DFT results

Q: What does PET-MAD-S 1.6 (machine-learned potential) give for orthorhombic Mg2HfZrRh2Ga2 in Fmm2, orthorhombic?
A: The volume is 17 Å³/atom.